Task: estimate the PBE+D3(BJ) result for carbon dioxide (CO₂) [No. 46].
Answer: unit cell volume 221.8 Å³ and number of formula units Z 8

Task: estimate the PET-MAD-S 1.6 (machine-learned potential) result for InCuAgY [No. 216].
Answer: cell volume (16 atoms) 314.7 Å³

Task: estimate the r²SCAN+rVV10 result for manganese silicon nitride (MnSiN₂) [No. 115].
Answer: unit cell volume (Z = 1) 41.16 Å³ and volume per atom 10.29 Å³

Q: What does rev-vdW-DF2 give for Ga₃TeSe₂ [No. 12]?
A: The cell volume is 646.4 Å³ and the number of formula units Z is 4.

Q: What does DFT-r2SCAN give for Fe₁₃Si₂ [No. 2]?
A: The unit-cell volume (15 atoms) is 172.9 Å³.

Q: What does optB86b-vdW give for Ba4O3 [R-3m]?
A: The volume of the conventional unit cell (hexagonal axes, Z = 3) is 536.8 Å³ and the volume per atom is 25.56 Å³.

Task: estimate the DFT-r2SCAN result for Ca₂SrS₃ [No. 164].
Answer: unit cell volume 147.3 Å³, number of formula units Z 1 and volume per atom 24.55 Å³

Q: What does DFT-r2SCAN give for GaCd₂CuS₄ [No. 8]?
A: The unit cell volume is 349.9 Å³ and the number of atoms in the cell is 16.

Q: What does DFT-PBEsol give for SnCd₂SSe₂ [No. 164]?
A: The unit-cell volume (6 atoms) is 136.4 Å³ and the volume per atom is 22.74 Å³.

Task: estimate the WC result for HgCd3S2Se2 [R3m].
Answer: unit cell volume (hexagonal axes) 503.7 Å³, number of formula units Z 3 and volume per atom 20.99 Å³

Task: estimate the rVV10 result for GeSH2 [Cm].
Answer: cell volume 150.2 Å³ and number of formula units Z 2

Task: estimate the PET-MAD-S 1.6+D3(BJ) (machine-learned potential) result for In₅NP₂As₂ [No. 160].
Answer: cell volume (hexagonal axes, 30 atoms) 725.6 Å³

Task: estimate the DFT-HSE06 result for AuAg₃C₄N₄S₄ [No. 6].
Answer: conventional cell volume 356.4 Å³ and number of atoms in the cell 16

Task: estimate the DFT-r2SCAN result for Pt₄Sr₂SiAs₂ [No. 119].
Answer: unit cell volume 364.1 Å³ and number of atoms in the cell 18

Q: What does EAM (force field) give for NiCo₂Fe [No. 12]?
A: The unit-cell volume is 89.26 Å³ and the number of formula units Z is 2.

Q: What does DFT-PBEsol give for Al₂Ga₄As₅P [No. 8]?
A: The unit cell volume (24 atoms) is 534.5 Å³ and the volume per atom is 22.27 Å³.